Computed values

## Sr3HfO5 (space group P4/nmm)
r²SCAN results
net moment: 0.00 μB per formula unit

## MoPbO<sub>2</sub> (space group C2/m, #12)
MS0 results
net moment: 0.00 μB per formula unit

## MgPdAg (space group Cmmm, #65)
r²SCAN results
net moment: 0.00 μB per formula unit

## SrOs<sub>2</sub>O<sub>8</sub> (space group C2/m, #12)
r²SCAN+rVV10 results
net moment: 2.00 μB per formula unit

## MoNi<sub>2</sub>Si<sub>2</sub> (space group Pbcm, #57)
r²SCAN results
net moment: 0.00 μB per formula unit

## potassium uranate (K<sub>2</sub>UO<sub>4</sub>) (space group I4/mmm, #139)
PBE results
net moment: 0.00 μB per formula unit

## Na<sub>4</sub>CeNp<sub>3</sub>N<sub>8</sub> (space group R-3m, #166)
r²SCAN results
net moment: 5.00 μB per formula unit

## NiRhF<sub>6</sub> (space group R-3, #148)
PBEsol results
net moment: 2.97 μB per formula unit

## AgNi2S3 (space group P-3m1)
r²SCAN results
net moment: 0.00 μB per formula unit

## AgV3O8 (space group P21/m)
r²SCAN results
net moment: 0.00 μB per formula unit

## B<sub>8</sub>O<sub>9</sub>S<sub>3</sub> (space group P1, #1)
PBE results
net moment: 0.00 μB per formula unit

## CoPtCu<sub>6</sub> (space group P-6m2, #187)
HISS results
remark: another spin order may be lower
net moment: 1.88 μB per formula unit

## SiB<sub>2</sub>S<sub>3</sub> (space group R-3, #148)
r²SCAN results
net moment: 0.00 μB per formula unit

## RbEuO<sub>2</sub> (space group R-3m, #166)
r²SCAN results
net moment: 6.0 μB per formula unit

## VPtSe4 (space group C2/m)
N12 results
remark: another spin order may be lower
net moment: 1.19 μB per formula unit

## CrFeRhGe (space group F-43m, #216)
r²SCAN results
remark: other calculations of this phase find no net moment
net moment: 3.07 μB per formula unit

## Sr<sub>5</sub>Ca<sub>3</sub>Si<sub>4</sub> (space group Pm, #6)
r²SCAN+rVV10 results
net moment: 0.00 μB per formula unit

## manganese telluride (MnTe) (space group R-3m, #166)
r²SCAN results
net moment: 0.00 μB per formula unit

## Bi<sub>3</sub>Fe<sub>2</sub>SbO<sub>10</sub> (space group Pnnm, #58)
r²SCAN+U+rVV10 results
net moment: 0.00 μB per formula unit

## RbCuZrTe3 (space group Cmcm)
r²SCAN results
net moment: 0.00 μB per formula unit

## FeCo<sub>2</sub>B (space group Pnma, #62)
revTPSS results
net moment: 4.81 μB per formula unit

## rock-salt TlBr (space group Fm-3m)
PBE results
net moment: 0.00 μB per formula unit

## HgAu<sub>2</sub>SiTe<sub>4</sub> (space group I-42m, #121)
r²SCAN+rVV10 results
net moment: 0.00 μB per formula unit

## TbGa<sub>3</sub> (space group P6<sub>3</sub>/mmc, #194)
r²SCAN results
remark: 4f moments left out
net moment: 0.00 μB per formula unit

## Ni<sub>9</sub>Ir<sub>2</sub>Zn (space group P-3m1, #164)
r²SCAN results
net moment: 8.29 μB per formula unit

## VSi2 (space group Cmcm)
r²SCAN results
net moment: 0.00 μB per formula unit

## Ti<sub>2</sub>CrSn<sub>4</sub> (space group C2/m, #12)
r²SCAN results
net moment: 0.09 μB per formula unit

## Ba<sub>2</sub>SrFeO<sub>6</sub> (space group I4/m, #87)
PBEsol results
remark: another spin order may be lower
net moment: 4.0 μB per formula unit

## LaMoN3 (space group Cmc21)
r²SCAN+D4 results
net moment: 0.00 μB per formula unit

## LiMnF<sub>3</sub> (space group R3, #146)
r²SCAN results
remark: the magnetic order is undecided
net moment: 3.8 μB per formula unit

## Hf4CrC2N3 (space group I4mm)
PBEsol results
remark: not the ground state
net moment: 2.07 μB per formula unit

## SrCa<sub>2</sub>In<sub>2</sub>N<sub>4</sub> (space group C2/m, #12)
r²SCAN results
net moment: 0.00 μB per formula unit